First-principles data

Ga₂In₂AsSb₃ [R3m] | DFT-r2SCAN | unit cell volume (hexagonal axes): 732.2 Å³ | number of atoms in the cell: 24
NaAu₃Ga₄S₈ [Pbam] | r2SCANh | unit cell volume (Z = 2): 714.2 Å³
BaSrSe₂O₈ [P3̄m1] | MACE-MPA-0 (machine-learned potential) | unit cell volume: 232.0 Å³ | number of atoms in the cell: 12 | volume per atom: 19.33 Å³
DyCo₃Ga₂ [P6/mmm] | DFT-PBE | unit cell volume: 267.1 Å³ | number of atoms in the cell: 18
MgCu₂In₂S₅ [Cm] | DFT-r2SCAN | unit cell volume: 432.9 Å³ | number of formula units Z: 2
AlSnP₁₄ [Pnma] | DFT-r2SCAN | unit cell volume: 1338 Å³ | number of atoms in the cell: 64 | volume per atom: 20.90 Å³
Rb₂KPdCl₅F [Cm] | DFT-r2SCAN | unit cell volume: 547.0 Å³ | number of atoms in the cell: 20
CaCu₆Sb₂ [P4/mmm] | DFT-r2SCAN | unit cell volume (9 atoms): 156.9 Å³ | volume per atom: 17.43 Å³
NaLi₂TaTe₄ [P4̄2m] | DFT-r2SCAN | unit cell volume (8 atoms): 335.2 Å³ | volume per atom: 41.90 Å³
Bi2InS4I [C2/m] | r2SCAN+rVV10 | unit cell volume (Z = 2): 423.4 Å³
Mn₄(OH)₉F₇·H₂O [P1] | r2SCAN+rVV10 | unit cell volume: 303.0 Å³ | number of atoms in the cell: 32
HfZr₂Se₆ [R3̄] | HSE06+D3(BJ) | unit cell volume (hexagonal axes): 640.4 Å³ | number of formula units Z: 3
Gd₃O₄I [I4̄m2] | BEEF-vdW | unit cell volume (Z = 2): 334.9 Å³
MgRh₂Al [P4/mmm] | PET-OMAD-S (machine-learned potential) | unit cell volume: 55.30 Å³ | number of atoms in the cell: 4
Cd2Si2P3Sb [C2] | DFT-PBEsol | unit cell volume: 365.5 Å³ | number of formula units Z: 2
LaCuS2 [P21/c] | DFT-r2SCAN | unit cell volume (Z = 4): 332.0 Å³
Y₃O₃(BO₃) [R3c] | DFT-HSE06 | unit cell volume (hexagonal axes, Z = 6): 826.2 Å³
Al₆BP₇ [R3m] | GFN1-xTB (tight binding) | unit cell volume (hexagonal axes, Z = 3): 846.6 Å³
Y2ScGaN4 [Pmmm] | r2SCAN+SOC | unit cell volume: 102.6 Å³ | number of formula units Z: 1 | volume per atom: 12.82 Å³
Ag₃Cu₂ [P4/nmm] | r2SCAN+D3(BJ)-ATM | unit cell volume: 147.7 Å³ | number of atoms in the cell: 10
gamma-CuI [F4̄3m] | DFT-PBEsol | unit cell volume: 208.8 Å³ | number of formula units Z: 4
FeAgGa₂ [Amm2] | MACE-MPA-0 (machine-learned potential) | unit cell volume: 123.4 Å³ | number of atoms in the cell: 8
Sc₈BiSb₃S₄ [Fmm2] | DFT-r2SCAN | unit cell volume: 1413 Å³ | number of formula units Z: 4
CaMgTe₂ [Pmmn] | r2SCAN+rVV10 | unit cell volume: 232.2 Å³ | number of formula units Z: 2